First-principles data

* Sn6TiGa16NiO40(02-1) (P1, #1), without spin polarization: DFT (r2SCAN) (remark: may be polar) surface energy γ 1.13 J m-2
* Co4Cu (R-3m), (10-11) surface, 8.5 Å film: N12 (remark: doubtful: it includes the strain energy of another functional's geometry) surface energy γ 2.60 J m-2
* cubic SrMoO3 (Pm-3m), (221) surface: DFT (r2SCAN) surface energy γ 1.47 J m-2
* Bi2NiBa6(011) (Amm2, #38): DFT (r2SCAN) surface energy γ 0.31 J m-2
* O-AlNbTi2(041): DFT (r2SCAN) surface energy γ 2.21 J m-2
* monoclinic yttrium oxytungstate(001), top layer half a plane of Y, then 2 O: DFT (r2SCAN) surface energy γ 1.20 J m-2
* CaNi3Zn2 (Cmmm), (221) surface, no spin: DFT (r2SCAN) surface energy γ 1.50 J m-2
* L12 Pd3Y(111) (Pm-3m, #221): DFT (r2SCAN) surface energy γ 1.49 J m-2